Computed values

Task: estimate the HSE06 result for tetragonal InAlP2 [I-42d, tetragonal].
Answer: conventional cell volume 366.0 Å³ and number of atoms in the cell 16

Q: What does PBE give for rhombohedral BaNb2Bi2O11 [R-3m, rhombohedral]?
A: The conventional cell volume (hexagonal axes) is 865.6 Å³, the number of formula units Z is 3 and the volume per atom is 18.03 Å³.

Q: What does r2SCAN+rVV10 give for orthorhombic TaNbN2Cl2 [Pmmn, orthorhombic]?
A: The conventional cell volume (12 atoms) is 208.4 Å³.

Q: What does PBEsol give for orthorhombic niobia [Pbam, orthorhombic]?
A: The conventional cell volume (Z = 2) is 240.8 Å³ and the volume per atom is 17.20 Å³.

Task: estimate the r²SCAN result for tetragonal Ni5SiP [P4/mmm, tetragonal].
Answer: conventional cell volume (Z = 1) 76.37 Å³ and volume per atom 10.91 Å³

Task: estimate the r²SCAN result for tetragonal Mg3Cd2Se5 [I-4m2, tetragonal].
Answer: conventional cell volume 545.8 Å³, number of atoms in the cell 20 and volume per atom 27.29 Å³

Q: What does r²SCAN give for tetragonal RbFe2P2 [I4/mmm, tetragonal]?
A: The conventional cell volume (Z = 2) is 206.9 Å³.

Q: What does SevenNet-l3i5 (machine-learned potential) give for Ta2Mo [P-3m1]?
A: The conventional cell volume is 104.2 Å³, the number of atoms in the cell is 6 and the volume per atom is 17.36 Å³.

Task: estimate the SevenNet-l3i5+D3(BJ) (machine-learned potential) result for rhombohedral Sr2ScBiO6 [R-3, rhombohedral].
Answer: conventional cell volume (hexagonal axes) 422.1 Å³, number of atoms in the cell 30 and volume per atom 14.07 Å³

Task: estimate the MACE-MPA-0 (machine-learned potential) result for orthorhombic MgP2 [Pna2_1, orthorhombic].
Answer: conventional cell volume (Z = 4) 275.3 Å³

Q: What does LDA give for rutile (titania)?
A: The conventional cell volume (6 atoms) is 60.35 Å³.

Task: estimate the r²SCAN result for tetragonal Fe2PtAl3 [P4/mmm, tetragonal].
Answer: conventional cell volume (Z = 1) 77.52 Å³